First-principles data

With r2SCAN shifted to the HSE06 gap, we obtain for As2O8SbTl (space group P-3, trigonal) a photon energy at which the direct absorption coefficient reaches 1 μm⁻¹ of 4.55 eV, a calculated absorption onset relative to the band gap of 0.98 eV, a photon energy at which the direct absorption coefficient reaches 10 μm⁻¹ of 4.74 eV, an absorption coefficient at 589 nm from direct transitions of 0.00 per μm and a limiting efficiency of a 0.5-micrometre-thick solar cell based on the direct absorption spectrum of 0.0 %.
Calculations on ClNa3O (space group Pm-3m, cubic) with HSE06 yield a calculated minimum direct energy gap of 3.58 eV and a calculated band gap in the presence of spin-orbit coupling of 3.57 eV.
With r²SCAN, we obtain for C4Hf2Ti3 (space group C2/m, monoclinic) a net spin moment of 0.00 μB per atom.
With rMS-RPBEl, we obtain for Sr_i^{0} in O6PtSrTe (space group P312, trigonal) (supercell size: 27 atoms, reference: pure elements) an E_f of -1.09 eV.
Calculations on B_Si^{0} in T2-B2SiTa5 (32-atom supercell) with r²SCAN yield an average outward breathing displacement of the defect's nearest neighbours of -0.041 Å and a largest displacement magnitude among host-lattice atoms of 0.058 Å.
Calculations on Sn3TaTi12 (space group Pmmm, orthorhombic) with r²SCAN yield an electric field gradient (EFG) Vzz at tantalum nuclei of 15.1 ×10²¹ V/m², an EFG asymmetry parameter η at the Ta site of 0.32, a modulus of the tantalum nuclear quadrupole coupling e²Qq/h of 1156 MHz and a highest ν_NQR(Ta) of 245 MHz.
With r²SCAN, we obtain for AuHf6In (space group Pm-3, cubic) a formation energy of -0.22 eV atom⁻¹.
Calculations on Mn2PdS4 (space group C2/m, monoclinic) with r²SCAN yield a net spin moment of 0.00 μB per atom.
With r2SCAN+rVV10 and r2SCAN, we obtain for ordered CdTe0.5S0.5 (space group R3m, rhombohedral) an average ħω_LO of 28 meV.
Calculations on ThGeTe (space group I4/mmm) with r2SCAN+rVV10 yield a free-carrier plasma energy without interband screening of 3.37 eV, a minimum unscreened plasma energy over polarizations of 1.68 eV, an energy of the lowest-lying plasmon of 1.22 eV, an energy width of the transparent range above the plasmon of 0.00 eV, a solar absorptivity of the opaque material of 55 % and a light transmittance τv of a 10 nm layer of 35 %.
Calculations on As2Pd8Zn (space group Cm, monoclinic) with r²SCAN yield a volume of 15.3 Å³/atom.
Calculations on CGe5Si2 (space group P3m1, trigonal) (uniaxial strain ∥ [11-20]: +0.75%) with r²SCAN yield a min. optical phonon freq. at Γ (imag. as negative) of 63.02 cm⁻¹.
With r2SCAN+rVV10, we obtain for Pm-3m SmRh(110) on Fm-3m PbS(110) a shortest nearest-neighbour distance across the interface of 2.45 Å.
With GGA-PBEsol, we obtain for Ca2FInO3 (space group P4/nmm, tetragonal) a volume of 14.4 Å³/atom.
With r2SCAN with HSE06 band edges, we obtain for B_S in BCuS2 (space group I-42d, tetragonal) an E(3−/1−) - E_VBM of 2.49 eV and an E_CBM - E(3−/1−) of 0.28 eV.
With MACE-MPA-0 (machine-learned potential), we obtain for Ni2AuZn3 (space group P4/mmm) (on the lattice of Ni2AuCu3) a min. optical phonon freq. at Γ (imag. as negative) of 88.04 cm⁻¹.